compound & symmetry & system & functional & remark & result \\
\hline
Ga3Ni4Mg & R-3m & - & GGA-PBEsol & - & volume 12.2 Å³/atom \\
K3BiCl6 & P21/c & - & r2SCAN+rVV10 & - & formation energy from the elements -1.91 eV/atom \\
Nb3Mo3AlSn & R3 & - & r²SCAN & - & shear elastic modulus 94 GPa; elastic modulus (E) 244 GPa \\
Y2Se3 & C2/c & - & r2SCAN + SOC & - & spin-orbit-induced spin splitting in the valence band 0.00 meV; valence-band linear Rashba/Dresselhaus spin-splitting coefficient 0.00 eV Å; conduction-electron spin splitting 0.00 meV; linear spin-splitting coefficient of the conduction band 0.00 eV Å \\
Ba4Te3F2 & C2/m & - & r2SCAN+rVV10 shifted to the HSE06 gap & - & n at 589 nm along the indicatrix axis 20° from the crystallographic c axis 2.33; refractive index for 589 nm light polarised parallel to the b-axis 2.43; refractive index n at 52° from [100] (λ = 589 nm) 2.54 \\
GaBAsSb & P3m1 & - & BLYP+SOC & doubtful & electronic density of states near the Fermi level (within about 0.4 eV) 0.120 states/eV per atom \\
CaSr2As2 & Ibam & CB electrons & HSE06 + SOC & - & Seebeck coefficient (1e+18 cm⁻³ doping, 600 K) -399 μV K⁻¹; Seebeck coefficient (1e+19 cm⁻³ doping, 600 K) -217 μV K⁻¹; Seebeck coefficient (1e+20 cm⁻³ doping, 600 K) -121 μV K⁻¹; Seebeck coefficient (1e+21 cm⁻³ doping, 600 K) -76 μV K⁻¹ \\
Al3FeNbSc & P6_3mc & - & r²SCAN & - & volume 16.1 Å³/atom \\
GeAlGaO4 & Cc & - & r²SCAN & - & volume 14.2 Å³/atom \\
Mg3Te2Se & Cc & against: CdTe & DD-RSH-CAM & - & calculated electronic band gap from the dielectric-dependent range-separated hybrid DD-RSH-CAM 3.88 eV \\
Cr2O5 & Cmcm & - & r2SCAN+U+rVV10 & - & formation energy from the elements -1.65 eV/atom \\
Co3ScSi2 & P6/mmm & - & r²SCAN & - & scandium 3d density of states at the Fermi energy per eV per scandium atom 0.24; cobalt 3d density of states at the Fermi energy per eV per cobalt atom 0.55; silicon 3p density of states at the Fermi energy per eV per silicon atom 0.18 \\